Calculated properties

formula  symmetry  system  method  result
orthorhombic CsPbPO4  Pnma, #62  -  DFT-r2SCAN  αe 5.91; Fröhlich α (holes) 11.7; average longitudinal optical (LO) phonon energy 30 meV
La4SbAsSe2  P2/m  -  r2SCAN+rVV10  average net Bader charge per La atom 1.59 e; average net Bader charge per Sb atom -1.67 e; average net Bader charge per As atom -1.79 e; average net Bader charge per Se atom -1.46 e
tetragonal Ca2Rh3PdGe4  P-4m2, #115  -  DFT-r2SCAN  E_f -0.75 eV per atom
YAgAu2Al2  P-3m1  -  DFT-r2SCAN  size of the Al NMR quadrupolar coupling CQ 7.57 MHz; position of the highest-frequency peak in the aluminum NQR spectrum 2.27 MHz
rhombohedral Cs2Zr7CI18  R-3, #148  -  r2SCAN+rVV10 shifted to the HSE06 gap  long-wavelength refractive index 3.07; high-frequency dielectric constant 9.45; optical constant n at 589 nm 2.76; long-wavelength refractive-index anisotropy 0.021; birefringence at a wavelength of 589 nm 0.043; photon energy at which the direct absorption coefficient reaches 1 μm⁻¹ 0.42 eV
monoclinic La3Pd2Ge4  C2/m, #12  uniaxial ε_[010] = +1%, ε⊥ = 0  DFT-r2SCAN  avg. NN distance rNN 2.734 Å; shortest La–neighbor distance in the first coordination shell 3.236 Å; distance from lanthanum to the furthest atom in its first coordination sphere 3.381 Å
L12 Pt3Sn  Pm-3m, #221  -  DFT-r2SCAN  interband contribution to ε2 at 0.5 eV 10; interband contribution to ε2 at 0.75 eV 13; interband contribution to ε2 at 1 eV 15; interband contribution to ε2 at 1.25 eV 26; interband contribution to ε2 at 1.5 eV 28; interband contribution to ε2 at 2 eV 46
YAg3S3  R-3  -  DFT-r2SCAN  mean atomic volume 21.5 Å³ per atom
tetragonal LiRh2Si2  P4/mbm, #127  -  DFT-r2SCAN  color coordinate L* 73; redness (a*) -2; CIE 1976 b* coordinate -3; metric chroma C*ab 4
monoclinic Rb3CuO2  P2_1/c, #14  -  r2SCAN+U  shear modulus 10 GPa; Young modulus 28 GPa
CeCuCd  P-62m  -  DFT-r2SCAN  mean atomic volume 22.5 Å³ per atom
Ca4Zn2N  I41/amd  -  DFT-r2SCAN  electronic density of states at the Fermi level N(EF) 0.46 per eV per atom
Rh2PdIn3  P-3m1  -  DFT-r2SCAN  real part of the relative permittivity at 633 nm -1.7; imaginary dielectric function ε2(633 nm) 11
monoclinic C16H8F2N2O2  P2_1/c, #14  -  r2SCAN+rVV10  formation energy relative to the convex hull 291 meV/atom; cohesion energy 5.54 eV per atom; density ρ 1.72 g/cc
trigonal Ti2Ta4W3  P-3m1, #164  -  DFT-r2SCAN  ratio of absorption cross-section to particle volume for a small sphere suspended in water at wavelengths of 400 to 700 nm 14 μm²/μm³; ratio of absorption cross-section to particle volume for a small sphere suspended in water at wavelengths of 700 to 1350 nm 5.5 μm²/μm³
tetragonal Mg4GeSe5  I4/m, #87  under biaxial strain of +1.5% in the (001) plane, other dimensions fixed  DFT-r2SCAN  lowest optical phonon frequency at Γ (imaginary shown as negative) -67.33 cm^-1; mean electronic dielectric constant ε∞ 9.504; long-wavelength index of refraction (isotropic average) 3.083